{"compound": "ordered Ba0.25Sr0.5Ca0.25O", "space_group": "P4/mmm, no. 123", "method": "HSE06", "remark": "doubtful: two programs disagree under PBEsol", "hole eff. mass (directional harmonic avg.) [m₀]": 0.809, "alloy formation enthalpy from the Pm-3m parent compounds Sr3CaO4 and Ba3CaO4 [meV/atom]": 32.26}
{"compound": "Cd2PbS3", "space_group": "P-3m1", "system": "on the lattice of Mg2PbS3", "method": "PBEsol", "remark": "doubtful: the gap is so narrow that the bands may be inverted", "hole eff. mass (directional harmonic avg.) [m₀]": 0.429}